{"formula": "SnPb₅S₅Te", "sg": "P3m1, no. 156", "case": "(0001) plane strained biaxially by -1%", "xc": "HSE06", "calculated band-gap energy [eV]": 0.28}